According to r²SCAN, Sc₆AsTe₃Se₂ [C2/m] has an imaginary part of the interband dielectric function at 3 eV of 5.3 and an imaginary part of the interband dielectric function at 5 eV of 8.4.
At the r²SCAN level, PtCu₄Au [Immm] shows an absorption cross section per unit volume of a small sphere in water from 400 to 700 nm of 17 μm²/μm³ and an absorption cross section per unit volume of a small sphere in water from 700 to 1350 nm of 4.9 μm²/μm³.
According to r2SCAN+U+rVV10, KBiVBr₆ [P3̄1c] has a basal-plane hole effective mass of 10 m_0 and a hole effective mass along the c axis of 13 m_0.
At the r²SCAN level, Ag₆Si₂O₇ [P2/c] (uniaxially strained by +3% along [010]) shows a strong-absorption onset (α = 10 μm⁻¹) of 2.210 eV, a R at 589 nm of 18.95 %, a n(589 nm) of 2.464, an extinction coefficient κ (λ = 589 nm) of 0.403, a n(193 nm) of 1.882 and an extinction coefficient κ (λ = 193 nm) of 0.947.